Simulation summary

K3Ca2SbO6 [C2/m] | DFT (r2SCAN) | E_above_hull 0.0 meV atom⁻¹ | cohesion energy 4.46 eV/atom | calculated density 3.80 g/cc | formation energy with SOC -2.261 eV/atom
tetragonal magnesium nickel oxide (MgNiO₂) [I4₁/amd] | r²SCAN+U | E_above_hull 0.0 meV atom⁻¹ | calculated density 5.19 g/cc
monoclinic Zn₃PBr₂F [Pm] | r²SCAN+rVV10 | E_above_hull 57 meV atom⁻¹ | cohesion energy 2.82 eV/atom | calculated density 3.84 g/cc
rhombohedral thallium strontium tin oxide (Tl₂SrSnO₆) [R3] | DFT (r2SCAN) | E_above_hull 64 meV atom⁻¹ | cohesion energy 4.20 eV/atom | calculated density 8.10 g/cc | formation energy with SOC -1.548 eV/atom
tetragonal magnesium gallium titanium oxide (MgGaTiO₄) [P4₁22] | r²SCAN+U | E_above_hull 30 meV atom⁻¹ | calculated density 4.62 g/cc
orthorhombic silicon(IV) oxide [Ima2] | DFT (r2SCAN) | E_above_hull 17 meV atom⁻¹ | cohesion energy 6.45 eV/atom | calculated density 1.86 g/cc; vs observed: SiO2 (amorphous, fused quartz fiber): density 2.2 g/cm³; SiO2 (quartz, P3121): cohesive energy 1851 kJ/mol (0 K)
trigonal Pb₃As₂Se₆ [P-3] | r²SCAN+rVV10 | E_above_hull 48 meV atom⁻¹ | cohesion energy 3.26 eV/atom | calculated density 6.44 g/cc | formation energy with SOC -0.318 eV/atom
monoclinic francium rhenium nitride (Fr₄ReN₃) [C2/c] | r²SCAN+rVV10 | E_above_hull 0.0 meV atom⁻¹ | calculated density 7.62 g/cc | formation energy with SOC -0.317 eV/atom
monoclinic KGdW | DFT (r2SCAN) | E_above_hull 0.0 meV atom⁻¹ | cohesion energy 6.38 eV/atom | calculated density 7.14 g/cc | formation energy with SOC -2.745 eV/atom; vs observed: density 7.3 g/cm³ (monoclinic)
C8H18Cl2N6O4Pt [P-1] | r²SCAN+rVV10 | E_above_hull 141 meV atom⁻¹ | cohesion energy 4.37 eV/atom | calculated density 2.46 g/cc | formation energy with SOC -0.457 eV/atom
Na2Cu2TeSe [P-6m2] | DFT (r2SCAN) | E_above_hull 47 meV atom⁻¹ | cohesion energy 3.10 eV/atom | calculated density 4.79 g/cc | formation energy with SOC -0.638 eV/atom
monoclinic dicesium uranyl tetrabromide [P2₁/c] | r²SCAN+rVV10 | E_above_hull 0.0 meV atom⁻¹ | cohesion energy 4.43 eV/atom | calculated density 4.82 g/cc | formation energy with SOC -2.304 eV/atom
orthorhombic cesium manganese aluminum telluride (Cs₂MnAlTe₄) [Fddd] | r²SCAN+rVV10 | E_above_hull 64 meV atom⁻¹ | cohesion energy 3.24 eV/atom | calculated density 4.63 g/cc | formation energy with SOC -0.888 eV/atom
monoclinic thallium lanthanum plutonium selenide (Tl₂LaPuSe₄) [P2/m] | r²SCAN+rVV10 | E_above_hull 1 meV atom⁻¹ | cohesion energy 4.45 eV/atom | calculated density 7.47 g/cc | formation energy with SOC -1.471 eV/atom
SrAu2GeSe2S2 [C2] | r²SCAN+rVV10 | E_above_hull 55 meV atom⁻¹ | cohesion energy 3.90 eV/atom | calculated density 6.40 g/cc | formation energy with SOC -0.736 eV/atom
rhombohedral radium nickel hydride (RaNiH₆) [R-3m] | DFT (r2SCAN) | E_above_hull 0.0 meV atom⁻¹ | cohesion energy 2.83 eV/atom | calculated density 5.09 g/cc | formation energy with SOC -0.316 eV/atom
Sr2CoGa6 [C2/m] | DFT (r2SCAN) | E_above_hull 147 meV atom⁻¹ | cohesion energy 3.15 eV/atom | calculated density 5.66 g/cc
monoclinic sodium tungsten chloride (Na₂WCl₆) [P2₁/c] | r²SCAN+U+rVV10 | E_above_hull 0.0 meV atom⁻¹ | calculated density 3.47 g/cc
Sn2VF6 [C2/m] | r²SCAN+U+rVV10 | E_above_hull 105 meV atom⁻¹ | calculated density 5.08 g/cc | formation energy with SOC -2.518 eV/atom
monoclinic thallium cerium samarium sulfide (Tl₃CeSm₂S₆) [C2/m] | r²SCAN+rVV10 (remark: 4f levels left out) | E_above_hull 0.0 meV atom⁻¹ | calculated density 6.32 g/cc | total magnetic moment without the Sm 4f contribution 1 μB per formula unit
SrMg2WN4 [Pmn21] | DFT (r2SCAN) | E_above_hull 23 meV atom⁻¹ | cohesion energy 5.13 eV/atom | calculated density 5.31 g/cc | formation energy with SOC -1.083 eV/atom
C15H15N3O5S [P-1] | r²SCAN+rVV10 | E_above_hull 191 meV atom⁻¹ | cohesion energy 4.99 eV/atom | calculated density 1.59 g/cc
layered LiCrO2 [R-3m] | r²SCAN+U | E_above_hull 0.0 meV atom⁻¹ | calculated density 4.33 g/cc
K5U2O4F9 [C2/c] | DFT (r2SCAN) | E_above_hull 0.0 meV atom⁻¹ | cohesion energy 5.06 eV/atom | calculated density 4.43 g/cc | formation energy with SOC -3.355 eV/atom; vs observed: K5U2O4F9 (phase not stated): density 4.379 g/cm³ (293 K, triclinic)